Task: estimate the r2SCAN result for the O–vacancy complex (O_F–V_Ca) in alpha-calcium difluoride (remark: the host may rearrange around O_F–v_Ca(-1); O_F–v_Ca can rearrange into a lower defect).
Answer: transition level above valence band (-1/-2) 2.53 eV

Task: estimate the r2SCAN with HSE06 band edges result for H in an interstitial position in Ba2LaAg5S6 (C2/m).
Answer: transition level above valence band (+1/-1) 1.45 eV and transition level below conduction band (+1/-1) 0.81 eV

Q: What does r2SCAN give for the Sn–H complex (Sn_C–H_i) in cubic diamond (carbon)?
A: The transition level above valence band (+1/0) is 2.19 eV and the transition level above valence band (0/-1) is 3.24 eV.

Q: What does HSE06 give for the C–Ca complex (C_N–Ca_Al) in wurtzite aluminium nitride?
A: The transition level above valence band (0/-1) is 1.37 eV, the transition level below conduction band (0/-1) is 4.22 eV, the transition level above valence band (-1/-2) is 3.29 eV and the transition level below conduction band (-1/-2) is 2.31 eV.

Task: estimate the HSE06 result for the Ca–N complex (Ca_Ga–N_O) in beta-gallia.
Answer: transition level above valence band (-1/-2) 2.94 eV and transition level below conduction band (-1/-2) 1.24 eV

Task: estimate the HSE06 result for Cu on Mg's site in CsMgH3 (R-3m) (site 6c at 0 0 0.38) (remark: further charges may be stable).
Answer: transition level above valence band (+3/+2) 0.55 eV, transition level below conduction band (+3/+2) 3.12 eV, transition level above valence band (+2/+1) 0.64 eV, transition level below conduction band (+2/+1) 3.03 eV, transition level above valence band (+1/-1) 2.34 eV and transition level below conduction band (+1/-1) 1.34 eV

Q: What does HSE06 give for Cl on S's site in AgBiP2S6 (P-1) (site 2i at 0.18 0.82 0.08)?
A: The transition level above valence band (+1/-1) is 1.54 eV and the transition level below conduction band (+1/-1) is 0.37 eV.

Task: estimate the HSE06 result for substitutional Al on the Zn site in Cd2ZnTe3 (Cc).
Answer: transition level above valence band (+1/0) 1.75 eV and transition level below conduction band (+1/0) 0.01 eV

Task: estimate the r2SCAN result for the N–N complex (N_O–N_O) in alpha-quartz silicon dioxide (P3221) (remark: the host may rearrange around N_O–N_O(+3); N_O–N_O(+3) may not be converged; the host may rearrange around N_O–N_O(+2)).
Answer: transition level above valence band (+3/+2) -0.17 eV

Q: What does DD-RSH-CAM give for substitutional Ga on the Zr site in ZrO2 (zirconium oxide) (Pca21) (remark: further charges may be stable)?
A: The transition level above valence band (+1/-1) is 1.92 eV and the transition level below conduction band (+1/-1) is 4.52 eV.

Q: What does HSE06 give for F on O's site in columbite-type MgV2O6 (Pbcn) (site 8d at 0.1 0.4 0.05) (remark: further charges may be stable)?
A: The transition level above valence band (+1/0) is 2.24 eV and the transition level below conduction band (+1/0) is 1.32 eV.

Task: estimate the DD-RSH-CAM result for Br vacancy in Li6NBr3 (Ibca) (site 8d at 0.25 0.23 0).
Answer: transition level above valence band (+1/0) 3.37 eV, transition level below conduction band (+1/0) 1.57 eV, transition level above valence band (0/-1) 4.02 eV and transition level below conduction band (0/-1) 0.92 eV

Task: estimate the HSE06 result for an Y-on-Sb antisite in double perovskite Ba2YSbO6 (Fm-3m).
Answer: transition level above valence band (0/-2) 1.11 eV and transition level below conduction band (0/-2) 4.61 eV

Task: estimate the HSE06 result for substitutional Sn on the Sb site in trigonal antimony(III) iodide (remark: further charges may be stable).
Answer: transition level above valence band (+1/-1) 0.74 eV and transition level below conduction band (+1/-1) 1.88 eV

Task: estimate the r2SCAN with HSE06 band edges result for substitutional N on the O site in CaTe2O5 (P21/c) (site 4e at 0.2 0.52 0.85).
Answer: transition level above valence band (0/-1) 1.53 eV and transition level below conduction band (0/-1) 3.19 eV

Q: What does HSE06 give for the F–vacancy complex (F_O–V_O) in cubic scandium(III) oxide (Ia-3)?
A: The transition level above valence band (0/-1) is 5.44 eV, the transition level below conduction band (0/-1) is 0.26 eV, the transition level above valence band (-1/-3) is 5.66 eV and the transition level below conduction band (-1/-3) is 0.03 eV.

Task: estimate the HSE06 result for substitutional Fe on the Zr site in cubic zirconium oxide sulfide.
Answer: transition level above valence band (+2/-1) 0.48 eV, transition level below conduction band (+2/-1) 3.06 eV, transition level above valence band (-1/-2) 1.90 eV and transition level below conduction band (-1/-2) 1.64 eV

Task: estimate the r2SCAN with HSE06 band edges result for B vacancy in BiB2O4F (P32) (site 3a at 0.02 0.4 0.45) (remark: further charges may be stable).
Answer: transition level above valence band (-1/-2) 2.08 eV, transition level below conduction band (-1/-2) 3.87 eV, transition level above valence band (-2/-3) 2.15 eV and transition level below conduction band (-2/-3) 3.80 eV

Task: estimate the HSE06 result for substitutional F on the Te site in GaAlTe3 (Cc) (site 4a at 0.4 0.08 0.65) (remark: further charges may be stable).
Answer: transition level above valence band (+1/-1) 0.68 eV and transition level below conduction band (+1/-1) 0.72 eV

Task: estimate the HSE06 result for V on Si's site in pseudocubic Si3P4 (P-43m).
Answer: transition level above valence band (0/-1) 0.71 eV and transition level below conduction band (0/-1) 0.31 eV

Task: estimate the HSE06 result for B on Si's site next to interstitial Mn in diamond cubic Si (Fd-3m) (remark: at or just beyond a band edge in HSE06).
Answer: transition level above valence band (0/-1) 1.24 eV and transition level below conduction band (0/-1) -0.10 eV

Q: What does r2SCAN with HSE06 band edges give for H in an interstitial position in Ba2VN3 (Cmce)?
A: The transition level above valence band (+1/-1) is 1.91 eV and the transition level below conduction band (+1/-1) is 0.49 eV.

Task: estimate the HSE06 result for a vacancy on the O sublattice in ZnAs2O4 (zinc metaarsenite) (P21/c) (site 4e at 0.5 0.24 0.69).
Answer: transition level above valence band (+2/0) 2.07 eV, transition level below conduction band (+2/0) 2.77 eV, transition level above valence band (0/-2) 3.76 eV and transition level below conduction band (0/-2) 1.08 eV

Q: What does HSE06 give for substitutional N on the O site in Li4TaNb3O12 (R3) (site 9b at 0.01 0.38 0.97)?
A: The transition level above valence band (+3/+2) is 2.07 eV and the transition level below conduction band (+3/+2) is 3.03 eV.

Task: estimate the r2SCAN with HSE06 band edges result for substitutional Co on the Al site in La4Al2O9 (P21/c) (site 4e at 0.15 0.19 0.62).
Answer: transition level above valence band (-1/-2) 4.83 eV, transition level below conduction band (-1/-2) 0.88 eV and transition level above valence band (-2/-3) 5.57 eV

Task: estimate the r2SCAN with HSE06 band edges result for substitutional N on the O site in Fr2ZrW3O12 (C2) (site 4c at 0.13 0.69 0.69).
Answer: transition level above valence band (+3/+2) 1.60 eV and transition level below conduction band (+3/+2) 2.79 eV

Q: What does r2SCAN give for a lattice vacancy in diamond-cubic germanium (Fd-3m) (remark: at or just beyond a band edge in HSE06)?
A: The transition level above valence band (+1/0) is -0.18 eV.

Task: estimate the r2SCAN with HSE06 band edges result for an O self-interstitial in 2H-YCuO2 (remark: further charges may be stable).
Answer: transition level above valence band (0/-1) 1.77 eV, transition level below conduction band (0/-1) 2.18 eV, transition level above valence band (-1/-2) 2.45 eV and transition level below conduction band (-1/-2) 1.50 eV

Task: estimate the r2SCAN+rVV10 with HSE06 band edges result for substitutional Li on the Mg site in struvite (NH4MgPO4·6H2O) (remark: further charges may be stable).
Answer: transition level above valence band (0/-1) 2.29 eV and transition level below conduction band (0/-1) 4.43 eV

Task: estimate the r2SCAN with HSE06 band edges result for substitutional Cr on the Sn site in langasite-type La3Ga5SnO14 (remark: By its imaginary polar vibration the perfect crystal would distort at 0 K, and these numbers are for the undistorted form).
Answer: transition level above valence band (+2/+1) 1.33 eV, transition level below conduction band (+2/+1) 3.85 eV, transition level above valence band (+1/0) 1.77 eV, transition level below conduction band (+1/0) 3.40 eV, transition level above valence band (0/-1) 2.65 eV and transition level below conduction band (0/-1) 2.53 eV

Q: What does DD-RSH-CAM give for interstitial Zn in zinc-blende ZnSe (F-43m) (remark: further charges may be stable)?
A: The transition level above valence band (+2/0) is 2.62 eV and the transition level below conduction band (+2/0) is 0.44 eV.

Task: estimate the DD-RSH-CAM result for substitutional S on the Cl site in AuCl (gold monochloride) (I41/amd).
Answer: transition level above valence band (0/-1) 1.63 eV and transition level below conduction band (0/-1) 1.41 eV